Calculated properties

Q: What does vdW-DF-cx give for Mg3STe2 (P-3m1)?
A: The unit cell volume is 138.6 Å³ and the number of atoms in the cell is 6.

Task: estimate the DFT (r2SCAN) result for V3Fe5Zn2 intermetallic (R3m).
Answer: cell volume V (hexagonal axes, Z = 3) 380.7 Å³

Q: What does PET-OMat (a learned potential that was trained on PBE), at its own relaxed structure and not DFT's give for PbSiO3 (P2/c)?
A: The cell volume is 940.8 Å³, the number of formula units Z is 12 and the volume per atom is 15.68 Å³.

Task: estimate the PET-OMat-S (machine-learned potential) result for SnSSe (Imma).
Answer: volume of the unit cell (24 atoms) 625.2 Å³

Q: What does r2SCAN+rVV10 give for ThMnBi26AsSe18S2 (P1)?
A: The cell volume V (49 atoms) is 1492 Å³.

Task: estimate the r2SCAN+SOC result for Pb3CdS2Se2 (R3m).
Answer: cell volume V (hexagonal axes, Z = 3) 631.9 Å³ and volume per atom 26.33 Å³

Q: What does MS2 give for silver sulfide (AgS) (F-43m)?
A: The volume of the unit cell (8 atoms) is 180.9 Å³.

Task: estimate the r2SCAN+D3(BJ) result for tin vanadium sulfide (SnVS4) (R3m).
Answer: unit cell volume (hexagonal axes, Z = 3) 359.4 Å³